First-principles data

Calculations on the (101) surface of ZrGa in I41/amd (ending in Zr over Ga and Zr) with r2SCAN yield an E_surf of 2.18 J m-2. Calculations on the (001) surface of Ba4MnGa2S6F4 in Cmce (ending in half a plane of F over Ga) with r2SCAN yield a calculated E_gap at the surface of 2.67 eV. Calculations on NaScPuBr6 in P-31c with HSE06 yield a calculated band gap of 0.89 eV. With HSE06, we obtain for Ag2FeSbC2O4F12 in Cm a calculated band gap of 2.55 eV. Calculations on zinc monoselenide (ZnSe) in R3m with HSE06 yield a calculated band gap of 2.41 eV. Experiment gives ZnSe (phase not stated) a band gap of 2.7 eV (300 K, direct; zincblende and wurtzite not distinguished). With r2SCAN, we obtain for Cu2InO4 (copper indium oxide) in I41/a a cell parameter a of 5.495 Å and a lattice parameter c of 9.531 Å. Calculations on ordered Hf0.25Zr0.25Ti0.5NiGe in Pm with PBEsol yield an orientationally averaged effective hole mass (harmonic average) of 0.720 m₀, a Hill shear modulus of 88.37 GPa, a polycrystalline Young's modulus (Hill) of 223.2 GPa, a highest Γ-point phonon frequency of the simulation cell of 293.9 cm-1, an alloy formation enthalpy from the R3m parent compounds HfTiNi2Ge2 and ZrTiNi2Ge2 of 0.115 meV atom⁻¹ and a Poisson's ratio (Hill) of 0.263. Calculations on SrBiNpO6 (strontium bismuth neptunium oxide) in P-31c with r2SCAN yield a density of states effective mass for electrons of 44 m₀, an effective conduction band density of states (300 K) of 7.2e+21 per cm³, an energy separation between the two lowest conduction bands of 0.00 eV, an effective mass of holes of 4.3 m₀, an effective hole mass for density of states calculations of 7.8 m₀ and a hole effective density of states (Nv) at room temperature of 5.4e+20 per cm³.